Formula	Symmetry	Case	Functional	Remark	Result
m-HfO2	-	Ti_Hf–Ca_Hf pair	PBE0	the host may rearrange around Ca_Hf–Ti_Hf(+1); the host may rearrange around Ca_Hf(0)	pair binding energy (isolated defects minus complex) for Ca_Hf[0] + Ti_Hf[+] -> (Ca_Hf–Ti_Hf)[+] 0.53 eV
wurtzite AlN	P63mc	Ca on Al's site next to a vacancy of Al	PBE0	Ca_Al–v_Al can rearrange into a lower defect; v_Al can rearrange into a lower defect	pair binding energy (isolated defects minus complex) for Ca_Al[-] + Va_Al[-] -> (Ca_Al–Va_Al)[2-] -0.07 eV; pair binding energy (isolated defects minus complex) for Ca_Al[-] + Va_Al[2-] -> (Ca_Al–Va_Al)[3-] -0.34 eV